Computed values

Ba3In2O6 [I4/mmm, No. 139], electron transport / r²SCAN with spin–orbit coupling / absolute Seebeck coefficient S(T = 900 K) at doping level N = 1e+18 cm⁻³: -534 μV K⁻¹ / absolute Seebeck coefficient S(T = 900 K) at doping level N = 1e+19 cm⁻³: -338 μV K⁻¹ / absolute Seebeck coefficient S(T = 900 K) at doping level N = 1e+20 cm⁻³: -157 μV K⁻¹
Li2SeO4·H2O [P21, No. 4], hole carriers / HSE06 with spin–orbit coupling (remark: The holes are so heavy that they may hop rather than move in bands, which the calculation assumes) / absolute Seebeck coefficient S(T = 900 K) at doping level N = 1e+18 cm⁻³: 910 μV K⁻¹ / absolute Seebeck coefficient S(T = 900 K) at doping level N = 1e+19 cm⁻³: 712 μV K⁻¹ / absolute Seebeck coefficient S(T = 900 K) at doping level N = 1e+20 cm⁻³: 514 μV K⁻¹ / absolute Seebeck coefficient S(T = 900 K) at doping level N = 1e+21 cm⁻³: 316 μV K⁻¹